Computed values

herzenbergite (SnS); the RPA on formation and cohesion (on r2SCAN's orbitals); cohesive energy by the RPA 3.55 eV per atom; vs expt.: cohesive energy = 682 kJ/mol (heats of formation)
PbHfS3 (Pnma); the RPA on formation and cohesion (on r2SCAN's orbitals); cohesive energy by the RPA 4.83 eV per atom; formation energy by the RPA -1.32 eV per atom
ScIn7 (Fm-3m); the RPA on formation and cohesion (on r2SCAN's orbitals); cohesive energy by the RPA 2.78 eV per atom